With r²SCAN, we obtain for a Ta2C contact to β-Ga2O3(010) an interfacial energy γ of 1.21 J/m².
With r²SCAN, we obtain for LaHfF7 [P2_1, No. 4] a formation energy relative to the convex hull of 27 meV/atom, an E_coh of 6.07 eV atom⁻¹, a density of 4.81 g/cc and a formation energy E_f calculated with spin–orbit coupling (SOC) of -4.239 eV atom⁻¹.
With r²SCAN, we obtain for NbPtGe [Pnma] an occupation n_4d per Nb atom of 4.3, an occupied Nb 4d band centre relative to E_F of -2.67 eV, an occupation n_5d per Pt atom of 8.9, an occupied Pt 5d band centre relative to E_F of -4.54 eV, an occupation n_4s per Ge atom of 1.3 and an occupied Ge 4s band centre relative to E_F of -10.41 eV.
With r²SCAN, we obtain for Zr3ZnS [Cmcm, No. 63] a S quadrupolar coupling magnitude of 2.66 MHz and a highest S NQR frequency of 1.35 MHz.
With r²SCAN+rVV10, we obtain for monolayer MoTe2/IrO2(110) an ideal work of separation (unrelaxed) of 0.557 J/m², an out-of-plane spacing between the 2D layer and the electrode of 2.395 angstrom, a work function Φ of the contact of 5.981 eV and a vacuum level (VL) shift due to the added sheet of -0.930 eV.
Calculations on Ti2ZrVGe2 [P-4m2, No. 115] with PET-MAD-S 1.6 (machine-learned potential) (remark: without LO-TO splitting) yield a maximum zone-center phonon frequency (no LO-TO splitting) of 315 1/cm.
Calculations on Ca2RhNiZn [Imm2, No. 44] (at p = 3 GPa) with r²SCAN yield a lowest optical phonon frequency at Γ (imaginary shown as negative) of 116.3 1/cm.
With GGA-PBEsol, we obtain for Zr3C [Immm] an average DOS within approximately ±0.2 eV of the Fermi level of 0.876 states/eV per atom and an average electron speed at the Fermi level of 2.867 10⁵ m/s.